First-principles data

KLi₃PbO₄ in P1̄, No. 2 was studied in r2SCAN shifted to the HSE06 gap, where its refractive index (589 nm, 26° from c) equals 1.93, its refractive index at 589 nm in a direction 11° from the b axis equals 1.96 and its n(589 nm) at 34° from the a axis equals 2.03.